Computed values

r2SCAN+SOC predicts that hole carriers in ordered GeTe0.5Se0.5 [Pm, no. 6] (remark: The undoped crystal's own electrons and holes change the coefficient by 10 μV/K or more up to 10¹⁸ per cm³ at 300 K, up to 10¹⁹ at 600 K and up to 10²⁰ at 900 K, and the second set's often at heavier doping and lower temperature too. Those values hang on the gap, and on giving electrons and holes the same relaxation time. r2SCAN usually makes a gap too narrow. HSE06 gives these bands a gap of 0.11 eV) has a highest power factor normalised by the relaxation time at 300 K of 16 ×10¹⁰ W/(m K² s), a highest power factor normalised by the relaxation time at 600 K of 49 ×10¹⁰ W/(m K² s) and a highest power factor normalised by the relaxation time at 900 K of 86 ×10¹⁰ W/(m K² s). r2SCAN+SOC predicts that hole carriers in Ba2SeO5 [I4mm, no. 107] (remark: The holes are so heavy that they may hop rather than move in bands, which the calculation assumes) has a highest power factor normalised by the relaxation time at 300 K of 9.2 ×10¹⁰ W/(m K² s), a highest power factor normalised by the relaxation time at 600 K of 12 ×10¹⁰ W/(m K² s) and a highest power factor normalised by the relaxation time at 900 K of 10 ×10¹⁰ W/(m K² s). HSE06+SOC predicts that hole carriers in CaAl2Si2 [P-3m1, no. 164] has a highest power factor normalised by the relaxation time at 300 K of 7.7 ×10¹⁰ W/(m K² s), a highest power factor normalised by the relaxation time at 600 K of 20 ×10¹⁰ W/(m K² s) and a highest power factor normalised by the relaxation time at 900 K of 32 ×10¹⁰ W/(m K² s). r2SCAN+SOC predicts that holes in PbFCl-type CaHCl [P4/nmm] (remark: The holes are so heavy that they may hop rather than move in bands, which the calculation assumes) has a highest power factor normalised by the relaxation time at 300 K of 12 ×10¹⁰ W/(m K² s), a highest power factor normalised by the relaxation time at 600 K of 21 ×10¹⁰ W/(m K² s) and a highest power factor normalised by the relaxation time at 900 K of 29 ×10¹⁰ W/(m K² s). r2SCAN+SOC predicts that holes in Ba2CaSeO6 [Fm-3m] has a highest power factor normalised by the relaxation time at 300 K of 34 ×10¹⁰ W/(m K² s), a highest power factor normalised by the relaxation time at 600 K of 53 ×10¹⁰ W/(m K² s) and a highest power factor normalised by the relaxation time at 900 K of 59 ×10¹⁰ W/(m K² s). r2SCAN+SOC gives electrons in WO3 [Pm-3m] (remark: The undoped crystal's own electrons and holes change the coefficient by 10 μV/K or more up to 10¹⁹ per cm³ at 900 K, and the second set's often at heavier doping and lower temperature too. Those values hang on the gap, and on giving electrons and holes the same relaxation time. r2SCAN usually makes a gap too narrow. HSE06 gives these bands a gap of 1.51 eV) a highest power factor normalised by the relaxation time at 300 K of 23 ×10¹⁰ W/(m K² s), a highest power factor normalised by the relaxation time at 600 K of 61 ×10¹⁰ W/(m K² s) and a highest power factor normalised by the relaxation time at 900 K of 98 ×10¹⁰ W/(m K² s). r2SCAN+SOC gives electrons in Zn2SnGeN4 [Pmn21] a highest power factor normalised by the relaxation time at 300 K of 1.4 ×10¹⁰ W/(m K² s), a highest power factor normalised by the relaxation time at 600 K of 4.0 ×10¹⁰ W/(m K² s) and a highest power factor normalised by the relaxation time at 900 K of 7.2 ×10¹⁰ W/(m K² s). HSE06+SOC gives electrons in the conduction band of Y3ScS6 [P2_1/m, no. 11] a highest power factor normalised by the relaxation time at 300 K of 4.6 ×10¹⁰ W/(m K² s), a highest power factor normalised by the relaxation time at 600 K of 10 ×10¹⁰ W/(m K² s) and a highest power factor normalised by the relaxation time at 900 K of 15 ×10¹⁰ W/(m K² s).